DFT results

ZnMnSnF6 (P-31c) / r²SCAN+U / net magnetic moment 5.00 μB/formula unit
CdAg2VS4 (I-4) / OFR2 (remark: another spin order may be lower) / total spin moment 1.00 μB/formula unit
MnPt(CN)3 (C2/m) / PBEsol / total spin moment 0.00 μB/formula unit
Mo6RuCo (Pm-3) / optB86b-vdW (remark: another spin order may be lower) / magnetic moment 1.13 μB/formula unit
ZrNb2C3 (P-3m1) / r2SCAN / total spin moment 0.00 μB/formula unit
V3AsN (Cmcm) / PBE / total spin moment per formula unit 0.00 μB
HfMoC2 (R-3m) / r2SCAN / magnetic moment per formula unit 0.00 μB
Hf6CoZn2 (P-62m) / r2SCAN / net magnetic moment 0.82 μB/formula unit
Co11Pd3 (P3m1) / PBEsol (remark: another spin order may be lower) / total magnetic moment 19.79 μB/formula unit
Fe2RhCo (Fm-3m) / PBEsol / total magnetic moment 8.62 μB per formula unit
CsBaBi2Nb3O12 (Cm) / r2SCAN / magnetic moment 0.00 μB per formula unit
VIn3Ga (R-3m) / PBEsol (remark: another spin order may be lower) / total magnetic moment per formula unit 0.79 μB
Cu2(OH)3Cl (tribasic copper chloride) (Pnma) / r²SCAN+U / magnetic moment per formula unit 0.50 μB
CrMnAs2 (Pnnm) / LDA / net moment 4.23 μB/formula unit
Ga2O3 (gallia) (Cmc21) / r2SCAN / total spin moment per formula unit 0.00 μB
Mg3(BO3)F3 (P63/m) / r²SCAN+rVV10 / net magnetic moment 0.00 μB per formula unit